DFT results

* Y5CoRh4 (P4/mmm, #123): DFT (r2SCAN) states at the Fermi level 0.37 per eV per atom
* wakefieldite (yttrium orthovanadate), +2% biaxial strain in the (100) plane: DFT (r2SCAN) mean electron mass 1.22 m_e